First-principles data

Within r2SCAN+rVV10, a chemically disordered alloy of Ca4Bi0.467Sb1.533O in #139 is found to have a mean atomic volume of 25.4 Å^3/atom.

A vacancy on the W sublattice adjacent to a Re-on-W substitution in 2H-WS2 in #194 was studied in DFT-HSE06 (remark: Re_W–v_W(-3) may not be converged; shallow levels aren't counted), where its most negative thermodynamically stable charge state equals -3 e.

NdMg2Cu9 in P63/mmc was studied in DFT-r2SCAN, where its bare intraband plasma frequency ħω_p equals 3.99 eV, its lowest unscreened intraband plasma energy over electric-field directions equals 3.36 eV, its energy of the lowest plasmon mode equals 9.91 eV, its Q_LSP (−ε′/ε″) at 633 nm equals 1.5, its solar absorptance of an opaque sample equals 24 % and its visible transmittance T_vis at a film thickness of 10 nm equals 37 %.

Within r2SCAN+SOC, a Li-on-Au substitution in La6Ir2CoAu in #146 (substituted fraction x = 1/4) is found to have a substitutional energy of 1.82 eV.

GeAsSe in #52 ((001) biaxial strain, ε∥ = +3%, ε⊥ = 0) was studied in r2SCAN+D3(BJ), where its min. optical phonon freq. at Γ (imag. as negative) equals 22.60 cm^-1.

CrFe2Ir9 in #164 was studied in PBEsol+DMFT, where its maximum long-time d-shell magnetic moment in the paramagnetic phase equals 1.264 μ_B, its max. instantaneous d moment equals 2.218 μ_B and its quasi-particle mass in units of the bare band mass equals 1.655.

Within r2SCAN+rVV10, AgCuZnSnTe4 in #82 is found to have a decomposition energy ΔEd (compound minus competing phases) of 22 meV per atom.

A C-on-O substitution in Ba2BiO4 in #1 (1a site (0.17, 0.15, 0.84), most favorable growth conditions for the defect) was studied in r2SCAN with HSE06 band edges (remark: further charges may be stable), where its formation energy ΔEf with the Fermi level at the center of the bandgap equals 6.49 eV.